Compound & Symmetry & Case & Functional & Remark & Result \\
\hline
LaCeN2 & R-3m & - & r2SCAN meta-GGA & the magnetic order is undecided & maximum on-site magnetic moment 0.47 μB; magnetization 0.00 T; unsigned degree of spin polarisation at E_F 0.00 %; lowest energy among non-FM spin configurations, referenced to FM -2 meV per magnetic atom \\
Sr₂(CN₂)F₂ & P3̄m1, no. 164 & - & r2SCAN meta-GGA & - & E above hull 7 meV/atom; atomization energy per atom 5.59 eV/atom; density ρ 3.57 g cm⁻³ \\
Na2MnF5 & P21/c & - & r2SCAN+U & - & elastic shear modulus 17.1 GPa; Young's modulus 45.4 GPa; Poisson ratio 0.33; density ρ 3.17 g cm⁻³; bulk modulus (K) 43.2 GPa; A^U 1.4 \\
strontium manganese platinum telluride SrMn₂PtTe₆ & C2/m, no. 12 & - & r2SCAN meta-GGA & the magnetic order is undecided & maximum on-site magnetic moment 4.23 μB; magnetization 0.00 T; unsigned degree of spin polarisation at E_F 0.00 %; lowest energy among non-FM spin configurations, referenced to FM -10 meV per magnetic atom \\
yttrium cobalt oxide YCo₃O₆ & C2/m, no. 12 & - & r2SCAN+U & - & specific isochoric heat capacity c_v at T = 298 K 0.475 kJ/(kg K) \\
sodium gallium hydride & Cmcm, no. 63 & - & r2SCAN meta-GGA & - & nearest-neighbour Ga–H distance 1.58 Å; nearest-neighbour Na–H distance 2.27 Å \\
barium aluminum germanide Ba₃Al₂Ge₄ & C2/m, no. 12 & - & r2SCAN meta-GGA & - & resistivity × MFP, worst axis 58.5 ×10⁻¹⁶ Ω m² \\
MgNb2Ni3 & P4/mmm & +1.6% biaxial strain in the (001) plane, other dimensions held & HSE06 hybrid DFT & - & minimum optical phonon frequency ω_min at the Γ point (imaginary modes negative) 89.88 1/cm \\
MoSiB(150) slab & Cmcm, no. 63 & - & r2SCAN meta-GGA & - & surface energy σ 1.11 J/m^2 \\
ZnO (0001̄)–CaMg₂ interface & - & - & r2SCAN meta-GGA & - & γ_int -6.20 J/m^2 \\
RbMn4O8 & C2/m & - & HSE06 hybrid DFT & - & largest absolute integrated magnetization in any Mn atomic sphere 2.99 μB \\
GaSb/Cd₀.₆₂₅Mg₀.₃₇₅Se₀.₈₁₂₅Te₀.₁₈₇₅ heterojunction grown on GaSb(110) & - & - & HSE06+SOC & this method failed a lab check: barrier for electrons & conduction-band edge of the second layer above that of the first layer -0.278 eV \\